r2SCAN+rVV10 predicts that Cmcm ZrGe2(001) on Im-3m Fe(110) has a W_sep of 3.10 J m⁻², a shortest interatomic distance across the interface of 2.27 angstrom and a contact potential V_c of -0.684 eV.
HSE06+D3 predicts that C2H4N2Te2 (space group P21/c) (on the lattice of C2H4N2Se2) has a calculated direct gap E_g,dir of 1.593 eV.
r2SCAN with spin–orbit coupling gives rhombohedral VAg3SeS3 (space group No. 160) (remark: The undoped crystal's own electrons and holes change the coefficient by 10 μV/K or more up to 10¹⁸ per cm³ at 600 K and up to 10¹⁹ at 900 K, and the second set's often at heavier doping and lower temperature too. Those values hang on the gap, and on giving electrons and holes the same relaxation time. r2SCAN usually makes a gap too narrow. HSE06 gives these bands a gap of 1.67 eV) an intrinsic S at T = 600 K (DOS scattering model) of 714 μV K⁻¹ and an intrinsic S at T = 900 K (DOS scattering model) of 494 μV K⁻¹.
r2SCAN+D3(BJ) predicts that TaZr2S5Se (space group P3m1) (on the lattice of TaMo2S5Se) has a DOS near E_F (about ±0.2 eV) of 0.390 states/eV per atom.
r2SCAN shifted to the HSE06 gap predicts that CsPu3F9 (space group Amm2) has a direct optical absorption onset E_onset at 10 μm⁻¹ of 1.73 eV and an ideal solar conversion efficiency of a 0.5 micron thick PV cell without phonon-assisted absorption of 17.3 %.
r2SCAN predicts that a (001) slab of orthorhombic NiTaP2 (space group No. 62) (spin-paired calculation) has a surface energy of 1.52 J m⁻².
r2SCAN predicts that orthorhombic Rh3NiGe (space group No. 63) has a Drude plasma frequency of 3.05 eV, an rms Fermi velocity ⟨v_F²⟩^(1/2) of 2.90 ×10⁵ m/s, a resistivity–mean free path product (ρλ) of 16.5 ×10⁻¹⁶ Ω m², a minimum unscreened plasma frequency of 1.89 eV, a maximum plasma energy ħω_p of 3.58 eV and a ρ_0λ along the best axis of 11.9 ×10⁻¹⁶ Ω m².
r2SCAN predicts that orthorhombic SnIn2S4 (space group No. 63) has an effective mass of electrons of 0.31 m0.